Simulation summary

compound  symmetry  method  result
Pb2Zn2SSe3  No. 160  DFT-r2SCAN  hole conductivity effective mass (directional harmonic mean) 0.588 m_0
Sr3Al2Ge2  No. 71  DFT-r2SCAN  root-mean-square displacement of Sr along one axis at 0 K 0.045 angstrom; root-mean-square displacement of Al along one axis at 0 K 0.056 angstrom; root-mean-square displacement of Ge along one axis at 0 K 0.046 angstrom
Cs2Hg3I8  No. 8  optB86b-vdW  calculated direct band gap 1.54 eV
HoRh (110) [Pm-3m] covered by indium (101) [I4/mmm]  -  r2SCAN+rVV10  work of separation 2.00 J/m^2; shortest film–substrate distance 2.64 angstrom; contact potential difference Φ(film) − Φ(substrate) 0.25 eV